crystal; symmetry; case; method; remark; result
Bi2O2S; Pnnm; -; r²SCAN; -; volume 18.1 Å³ per atom
EuInCl3; Cmcm; 151Eu Mössbauer spectrum; r2SCAN+rVV10; -; "isomer shift against EuF3 (Eu) -13.3 mm/s; quadrupole coupling (Eu) 8.12 mm/s; field gradient Vzz (Eu) 6.46 ×10²¹ V/m²; field gradient's asymmetry (Eu) 0.40"
Ti2Sn; Cmmm; -; HSE06; -; formation energy -0.32 eV per atom
Fe2Rh6Ir; C2/m; -; r²SCAN; -; volume 13.6 Å³ per atom
Y4CrOS6; Pmn21; -; r²SCAN; -; "energy above hull 60 meV/atom; cohesive energy 5.70 eV/atom; density 4.39 g/cm³"
CaY2Te3; P-3m1; Se substituting for Te (next to 3 Ca and 3 Y), 1 in 27; HSE06; -; density of states within about 0.4 eV of the Fermi level 0.324 states/eV per atom
anticotunnite Mg2Si; -; p-type transport; r2SCAN with spin–orbit coupling; The undoped crystal's own electrons and holes change the coefficient by 10 μV/K or more up to 10²¹ per cm³ at 300 K, up to 10²¹ at 600 K and up to 10²¹ at 900 K, and the second set's often at heavier doping and lower temperature too. Those values hang on the overlap, and on giving electrons and holes the same relaxation time. r2SCAN can close a real gap; "Seebeck coefficient at 900 K (doping 1e+18 per cm³) 10 μV/K; Seebeck coefficient at 900 K (doping 1e+19 per cm³) 10 μV/K; Seebeck coefficient at 900 K (doping 1e+20 per cm³) 14 μV/K; Seebeck coefficient at 900 K (doping 1e+21 per cm³) 35 μV/K"
Li2Cu2TeO6; C2/m; -; r²SCAN; -; "shear modulus 48.1 GPa; Young's modulus 120 GPa; Poisson ratio 0.24; density 5.14 g/cm³; hydrostatic bulk modulus 69.5 GPa; universal anisotropy index 2.0"